Calculated properties

G0W0 from r2SCAN run on RbTlGeS3 in C2/m, no. 12 finished: lowest direct r2SCAN+G0W0 bandgap = 3.64 eV, energy difference between the lowest direct and fundamental quasiparticle gaps (G₀W₀, r²SCAN starting point) = 0.38 eV
G0W0 from r2SCAN run on Ca3Co(CN)3 in P6_3/m, no. 176, start: r²SCAN finished: lowest direct r2SCAN+G0W0 bandgap = 2.42 eV, energy difference between the lowest direct and fundamental quasiparticle gaps (G₀W₀, r²SCAN starting point) = 0.35 eV
G0W0 from r2SCAN run on anti-Ruddlesden-Popper Ca4Sb2O, start: r²SCAN finished: lowest direct r2SCAN+G0W0 bandgap = 2.37 eV, energy difference between the lowest direct and fundamental quasiparticle gaps (G₀W₀, r²SCAN starting point) = 0.24 eV